DFT results

crystal & space group & theory & result \\
\hline
CaYAu$_2$ & P4/mmm & r2SCAN meta-GGA & unscreened free-carrier plasma energy ħω_p 6.12 eV; unscreened plasma energy (minimum over polarisation directions) 6.05 eV; energy of the lowest plasmon mode 11.12 eV; −Re(ε)/Im(ε) at a wavelength of 633 nm 1.2; solar absorptivity of the opaque material 34 %; visible light transmission (VLT) through a 10 nm film 61 % \\
Hf$_3$Al$_7$ & C2/m & r2SCAN meta-GGA & unscreened free-carrier plasma energy ħω_p 4.25 eV; unscreened plasma energy (minimum over polarisation directions) 4.15 eV; energy of the lowest plasmon mode 16.67 eV; solar absorptivity of the opaque material 41 %; visible light transmission (VLT) through a 10 nm film 18 %; width of the hyperbolic region 0.00 eV \\
Y$_3$Cu$_3$Ga$_8$ & C2/m & r2SCAN meta-GGA & unscreened free-carrier plasma energy ħω_p 3.71 eV; unscreened plasma energy (minimum over polarisation directions) 3.10 eV; energy of the lowest plasmon mode 14.26 eV; −Re(ε)/Im(ε) at a wavelength of 633 nm 0.06; solar absorptivity of the opaque material 38 %; visible light transmission (VLT) through a 10 nm film 18 % \\
CeB$_2$C$_2$ & P4/mbm & r2SCAN meta-GGA & unscreened free-carrier plasma energy ħω_p 3.26 eV; energy of the lowest plasmon mode 17.68 eV; solar absorptivity of the opaque material 57 %; visible light transmission (VLT) through a 10 nm film 53 %; average interband ε₂ between 800 and 2500 nm 16 \\
Ba$_2$RhZn$_3$Sn$_4$ & P-4m2 & r2SCAN meta-GGA & unscreened free-carrier plasma energy ħω_p 4.35 eV; unscreened plasma energy (minimum over polarisation directions) 2.41 eV; energy of the lowest plasmon mode 11.28 eV; −Re(ε)/Im(ε) at a wavelength of 633 nm 0.31; solar absorptivity of the opaque material 40 %; visible light transmission (VLT) through a 10 nm film 30 % \\
Y$_3$Ni$_3$Al$_8$ & C2/m & r2SCAN meta-GGA & unscreened free-carrier plasma energy ħω_p 3.00 eV; unscreened plasma energy (minimum over polarisation directions) 2.46 eV; energy of the lowest plasmon mode 15.22 eV; −Re(ε)/Im(ε) at a wavelength of 633 nm 0.02; solar absorptivity of the opaque material 42 %; visible light transmission (VLT) through a 10 nm film 23 % \\
YScPtAg & P4mm & r2SCAN meta-GGA & unscreened free-carrier plasma energy ħω_p 5.56 eV; unscreened plasma energy (minimum over polarisation directions) 5.13 eV; energy of the lowest plasmon mode 11.86 eV; −Re(ε)/Im(ε) at a wavelength of 633 nm 0.55; solar absorptivity of the opaque material 40 %; visible light transmission (VLT) through a 10 nm film 50 % \\
Sc$_2$CuAg$_3$ & P4mm & r2SCAN meta-GGA & unscreened free-carrier plasma energy ħω_p 4.16 eV; unscreened plasma energy (minimum over polarisation directions) 3.56 eV; energy of the lowest plasmon mode 10.69 eV; solar absorptivity of the opaque material 49 %; visible light transmission (VLT) through a 10 nm film 25 %; width of the hyperbolic region 0.00 eV \\